Calculated properties

At the r2SCAN meta-GGA level, tetragonal Nb5Mo4Al (#123) shows a nearest neighbours (Nb–Mo) of 2.73 Å and a nearest neighbours (Nb–Al) of 2.79 Å.